Crystal & Space group & System & Theory & High-frequency dielectric constant with the band gap corrected to the HSE06 value & Static dielectric constant with the band gap corrected to the HSE06 value \\
\hline
calcite-type gallium orthoborate & R3̄c & carriers: electrons & PBEsol, with the gap widened to HSE06's & 3.4 & 10.3 \\